{"formula": "Rb2PdSe2", "sg": "Immm", "xc": "DFT (r2SCAN)", "unit cell volume [Å³]": 296.1, "number of formula units Z": 2, "volume per atom [Å³]": 29.61}